With DFT-r2SCAN, we obtain for RhCmO3 (Pnma, #62) a unit-cell volume (20 atoms) of 241.0 Å³.

With DFT-r2SCAN, we obtain for Cu3VSSe3 (R3m, #160) a unit-cell volume (hexagonal axes) of 507.2 Å³ and a number of formula units Z of 3.

Calculations on Au2Si9O19 (Cmcm, #63) with DFT-HSE06 yield a unit-cell volume (120 atoms) of 2416 Å³.

With DFT-r2SCAN, we obtain for AcTlSi (actinium thallium silicide) (Imma, #74) a unit-cell volume (12 atoms) of 339.1 Å³.